DFT results

DFT (PBEsol) gives PbFCl-type BaFCl a lowest zone-center optical phonon frequency (negative if imaginary) of 80.22 cm-1, an α_V/3 (300 K) of 21.90 10⁻⁶/K, a CTE perpendicular to c at 300 K of 25.95 10⁻⁶/K, a linear expansion coefficient α_∥c at 300 K of 13.80 10⁻⁶/K, a heat-capacity-weighted average of the mode Grüneisen parameters at 300 K of 1.817 and a constant-pressure heat capacity at 300 K of 73.47 J/(mol K).